Computed values

Task: estimate the PET-MAD-S 1.6 (machine-learned potential) result for calcite-type GaBO₃.
Answer: cell volume V (hexagonal axes) 257.7 Å³, number of atoms in the cell 30 and volume per atom 8.589 Å³

Task: estimate the r2SCAN+rVV10 result for hexagonal Ge₂Sb₂Te₅ [P3̄m1].
Answer: unit-cell volume (Z = 1) 272.1 Å³ and volume per atom 30.23 Å³

Q: What does PET-OMat-S (machine-learned potential) give for monoclinic Pb₂CaSnTe₄ [P2/m]?
A: The unit cell volume is 274.3 Å³, the number of formula units Z is 1 and the volume per atom is 34.29 Å³.

Q: What does MACE-MPA-0+D3(BJ) (machine-learned potential) give for orthorhombic In₃Ga₃P₂As₄ [C222]?
A: The volume of the unit cell is 596.2 Å³ and the number of atoms in the cell is 24.

Q: What does HSEsol give for Sb2Se2S [Pnma]?
A: The unit cell volume (Z = 4) is 534.0 Å³ and the volume per atom is 26.70 Å³.

Q: What does r2SCAN give for hexagonal Hf₃N [P6₃/mmc]?
A: The cell volume (Z = 2) is 137.8 Å³ and the volume per atom is 17.22 Å³.

Task: estimate the PET-OMat-S (machine-learned potential) result for tetragonal TiFeNi₂ [I4/mmm].
Answer: volume of the conventional unit cell (Z = 2) 96.42 Å³

Task: estimate the PET-OMAD-S (machine-learned potential) result for tetragonal In₅SbAs₄ [I4/mmm].
Answer: unit cell volume (20 atoms) 472.9 Å³ and volume per atom 23.64 Å³